Computed values

When sulvanite-type Cu3NbTe4 in P-43m is calculated with HSE06 hybrid DFT, the unit cell volume is 218.3 Å³, the number of formula units Z is 1 and the volume per atom is 27.29 Å³.
When CrRu$_{3}$ in P6$_{3}$/mmc is calculated with MACE-MPA-0 (machine-learned potential), the volume of the unit cell (16 atoms) is 216.5 Å³ and the volume per atom is 13.53 Å³.
We ran DFT (PBEsol) on Cd$_{4}$Se$_{3}$Te in Pmm2 and found that its volume of the unit cell is 235.0 Å³ and its number of atoms in the cell is 8.
When ScPtGa in P-62m is calculated with HSE06 hybrid DFT, the unit cell volume is 155.6 Å³ and the number of formula units Z is 3.
When Cd2SSe in P-4m2 is calculated with Stillinger-Weber (force field), the volume of the unit cell is 105.0 Å³ and the number of formula units Z is 1.
We ran HSE06 hybrid DFT on MgLi$_{2}$SiSe$_{4}$ in Pmn2$_{1}$ and found that its cell volume V is 378.0 Å³, its number of formula units Z is 2 and its volume per atom is 23.63 Å³.
When Y3C2Br in P-3m1 is calculated with DFT-LDA, the cell volume (Z = 1) is 110.9 Å³ and the volume per atom is 18.48 Å³.
When TiRhAg2Al8 in P422 is calculated with optB88-vdW, the cell volume V is 214.8 Å³ and the number of formula units Z is 1.
When Cs$_{2}$NaFeClF$_{5}$ in I4mm is calculated with DFT (PBEsol), the cell volume (20 atoms) is 374.8 Å³.
We ran WC on zinc blende tin carbide and found that its unit cell volume (Z = 4) is 127.2 Å³.
We ran PET-MAD-S 1.6 (machine-learned potential) on Li$_{2}$AgSn in F-43m and found that its cell volume V is 279.6 Å³, its number of atoms in the cell is 16 and its volume per atom is 17.48 Å³.
When La$_{4}$N$_{2}$S$_{3}$ in Pnnm is calculated with SevenNet-l3i5 (machine-learned potential), the unit-cell volume is 433.3 Å³ and the number of atoms in the cell is 18.